{"formula": "Ag2NiInF8", "sg": "P2/m", "xc": "r2SCAN+U", "remark": "without LO-TO splitting", "highest zone-center phonon [cm-1]": 481}
{"formula": "CaBO3", "sg": "P1", "xc": "DFT (r2SCAN)", "remark": "without LO-TO splitting", "highest zone-center phonon [cm-1]": 1447}
{"formula": "Sr2AsCl", "sg": "R-3m", "xc": "BEEF-vdW", "remark": "without LO-TO splitting", "highest zone-center phonon [cm-1]": 163}
{"formula": "CdCrO4", "sg": "Cmcm", "xc": "DFT (r2SCAN)", "remark": "without LO-TO splitting", "highest zone-center phonon [cm-1]": 983}
{"formula": "In3GaSe2S2", "sg": "R3m", "case": "uniaxial [11-20] strain of +3%", "xc": "optB88-vdW", "remark": "without LO-TO splitting", "highest zone-center phonon [cm-1]": 273}
{"formula": "LaInSe2", "sg": "R3m", "xc": "DFT (PBEsol)", "remark": "without LO-TO splitting", "highest zone-center phonon [cm-1]": 150}
{"formula": "CsInRuH6", "sg": "P312", "xc": "DFT (r2SCAN)", "remark": "without LO-TO splitting", "highest zone-center phonon [cm-1]": 1939}
{"formula": "Sc2PbHfO6", "sg": "R3", "case": "with the lattice vectors of Sc2PbTiO6", "xc": "DFT (r2SCAN)", "remark": "without LO-TO splitting", "highest zone-center phonon [cm-1]": 718}
{"formula": "RbCl2", "sg": "C2/m", "case": "with the lattice vectors of CsCl2", "xc": "hybrid DFT (HSE06)", "remark": "without LO-TO splitting", "highest zone-center phonon [cm-1]": 456}
{"formula": "Ni2AgSn", "sg": "Cmcm", "xc": "MACE-MPA-0 (machine-learned potential)", "remark": "without LO-TO splitting", "highest zone-center phonon [cm-1]": 204}
{"formula": "W3Ni", "sg": "Pm-3n", "xc": "PET-OMat-S (machine-learned potential)", "remark": "without LO-TO splitting", "highest zone-center phonon [cm-1]": 266}
{"formula": "BaSr(CO3)2", "sg": "C2/c", "xc": "DFT (r2SCAN)", "remark": "without LO-TO splitting", "highest zone-center phonon [cm-1]": 1475}
{"formula": "Na4RuH6", "sg": "R-3c", "xc": "DFT (r2SCAN)", "remark": "without LO-TO splitting", "highest zone-center phonon [cm-1]": 1677}
{"formula": "Sc2YAl2N5", "sg": "R3m", "xc": "DFT (r2SCAN)", "remark": "without LO-TO splitting", "highest zone-center phonon [cm-1]": 720}
{"formula": "AgBSe2", "sg": "C2/c", "xc": "DFT (r2SCAN)", "remark": "has imaginary modes; without LO-TO splitting", "highest zone-center phonon [cm-1]": 699}
{"formula": "HgMg2S2Se", "sg": "R3m", "xc": "HISS+SOC", "remark": "without LO-TO splitting", "highest zone-center phonon [cm-1]": 347}